Simulation summary

Task: estimate the r2SCAN+U+rVV10 result for Rb₂CeCuCl₈ in P1̄.
Answer: absolute value of the nuclear quadrupole coupling constant of copper 64.8 MHz and highest ν_NQR(Cu) 32.4 MHz

Q: What does r2SCAN give for SrCaAl₂ in Cmcm?
A: The absolute value of the nuclear quadrupole coupling constant of calcium is 0.620 MHz, the highest ν_NQR(Ca) is 0.132 MHz, the electric field gradient (EFG) Vzz at aluminum nuclei is 1.80 ×10²¹ V/m², the EFG asymmetry (Al) is 0.08, the absolute value of the nuclear quadrupole coupling constant of aluminum is 6.38 MHz and the highest ν_NQR(Al) is 1.91 MHz.

Q: What does r2SCAN give for Hf₅ZrAl₃ in P6₃/mcm?
A: The absolute value of the nuclear quadrupole coupling constant of aluminum is 2.49 MHz and the highest ν_NQR(Al) is 0.725 MHz.

Q: What does r2SCAN give for CaZn₂P₂ in P3̄m1?
A: The absolute value of the nuclear quadrupole coupling constant of zinc is 4.77 MHz, the highest ν_NQR(Zn) is 1.43 MHz, the electric field gradient (EFG) Vzz at phosphorus nuclei is -0.74 ×10²¹ V/m² and the EFG asymmetry (P) is 0.00.

Q: What does r2SCAN give for BaPd₂Ge₂ in Cmcm?
A: The absolute value of the nuclear quadrupole coupling constant of palladium is 133 MHz, the highest ν_NQR(Pd) is 37.6 MHz, the electric field gradient (EFG) Vzz at germanium nuclei is 9.05 ×10²¹ V/m², the EFG asymmetry (Ge) is 0.20, the absolute value of the nuclear quadrupole coupling constant of germanium is 42.9 MHz and the highest ν_NQR(Ge) is 7.13 MHz.

Q: What does r2SCAN+U give for CsPdPuCl₆ in P312?
A: The absolute value of the nuclear quadrupole coupling constant of chlorine is 17.6 MHz and the highest ν_NQR(Cl) is 9.26 MHz.

Q: What does r2SCAN give for Nb3Ru4Zn in P4/mmm?
A: The absolute value of the nuclear quadrupole coupling constant of zinc is 0.134 MHz and the highest ν_NQR(Zn) is 0.040 MHz.

Task: estimate the r2SCAN+rVV10 result for C₁₀H₅BrF₆O₃S in P1̄.
Answer: absolute value of the nuclear quadrupole coupling constant of bromine 555 MHz and highest ν_NQR(Br) 278 MHz

Task: estimate the r2SCAN result for scheelite-type LaAsO₄.
Answer: absolute value of the nuclear quadrupole coupling constant of arsenic 22.9 MHz, highest ν_NQR(As) 11.5 MHz, electric field gradient (EFG) Vzz at oxygen nuclei 13.2 ×10²¹ V/m², EFG asymmetry (O) 0.19, absolute value of the nuclear quadrupole coupling constant of oxygen 8.20 MHz and highest ν_NQR(O) 2.44 MHz

Q: What does r2SCAN give for LaPd₄Ge in Cmmm?
A: The absolute value of the nuclear quadrupole coupling constant of germanium is 20.0 MHz and the highest ν_NQR(Ge) is 3.30 MHz.

Task: estimate the r2SCAN result for CsLiPbF6 in P312.
Answer: absolute value of the nuclear quadrupole coupling constant of lithium 0.046 MHz, highest ν_NQR(Li) 0.023 MHz, electric field gradient (EFG) Vzz at lead nuclei 3.83 ×10²¹ V/m², EFG asymmetry (Pb) 0.00, electric field gradient (EFG) Vzz at fluorine nuclei 12.7 ×10²¹ V/m² and EFG asymmetry (F) 0.11

Q: What does r2SCAN give for Co₂Sc₃B₂N₃ in I4/mmm?
A: The absolute value of the nuclear quadrupole coupling constant of boron is 0.846 MHz and the highest ν_NQR(B) is 0.423 MHz.